Computed values

We ran r2SCAN on CaBaH4(001) surface (space group P4/nmm, #129) and found that its surface energy γ is 0.3 J m-2. We ran r2SCAN on Fe3Sr2O8(122) surface (space group P-1, #2) and found that its surface energy γ is 0.7 J m-2. We ran PBEsol on the (001) surface of IrSb2 (space group P21/c) (6.1 Å film) and found that its surface energy γ is 0.9 J m-2. We ran r²SCAN+rVV10 on TaCsBr6(10-10) surface (space group R-3, #148) and found that its surface energy γ is 0.1 J m-2. We ran r2SCAN on the (103) surface of Re2TcO7 (space group I-4m2) and found that its surface energy γ is 1.0 J m-2. When 4H-GaN(21-30) surface is calculated with r2SCAN, the surface energy γ is 2.1 J m-2. When the (100) surface of Ni2ZnGe (space group Fm-3m) (ending in half a plane of Ni over ZnGe) is calculated with r2SCAN, the surface energy γ is 1.8 J m-2. When rutile-type RuO2(210) surface is calculated with r2SCAN, the surface energy γ is 1.6 J m-2. When Bi29In31O(01-1) surface (space group P1, #1) is calculated with r²SCAN+rVV10, the surface energy γ is 0.4 J m-2. When RuLaBN(100) surface (space group P4/nmm, #129) (RuLaBN termination above RuLaBN) is calculated with r2SCAN, the surface energy γ is 1.8 J m-2. We ran r2SCAN on the (101) surface of ScCuSi (space group Pnma) and found that its surface energy γ is 1.5 J m-2. We ran PET-MAD-S 1.6 (machine-learned potential) on the (0001) surface of WCuAl (space group P3112) (4.2 Å film) and found that its surface energy γ is 1.7 J m-2. When the (031) surface of Y3Rh (space group Pnma) is calculated with r2SCAN, the surface energy γ is 1.0 J m-2. We ran r2SCAN on Ru4Co3RbO12(100) surface (space group Im-3, #204) and found that its surface energy γ is 1.3 J m-2. When the (001) surface of OF2 (space group Aea2) is calculated with r²SCAN+rVV10, the surface energy γ is 0.1 J m-2. We ran r2SCAN on Fe4Ba4O11(011) surface (space group Amm2, #38) (remark: perhaps lowered by a distortion) and found that its surface energy γ is 0.7 J m-2.